Simulation summary

We ran PBEsol on CuAuZr2Hf2 (C2/m) and found that its cell volume V is 231.7 Å³ and its number of atoms in the cell is 12.
We ran rVV10 on OsNBr (P-6m2) and found that its cell volume (Z = 2) is 92.16 Å³ and its volume per atom is 15.36 Å³.
When In2RuZr6 (P-62m) is calculated with PBEsol, the conventional cell volume is 190.7 Å³, the number of atoms in the cell is 9 and the volume per atom is 21.19 Å³.
When CdMg3 (P63/mmc) is calculated with PBE+D3, the volume of the unit cell is 165.2 Å³ and the number of formula units Z is 2.
When Zn3Zr5 (P63/mcm) is calculated with PBE, the unit-cell volume (16 atoms) is 318.4 Å³.
We ran optB88-vdW on Ge7Si (P3m1) and found that its unit cell volume is 192.1 Å³ and its number of formula units Z is 1.
We ran r²SCAN on ZnBeSi2As4 (I-4) and found that its unit cell volume (16 atoms) is 322.9 Å³ and its volume per atom is 20.18 Å³.
We ran HSE06 on NaBaAgHfS4 (P-42c) and found that its unit cell volume is 415.6 Å³ and its number of formula units Z is 2.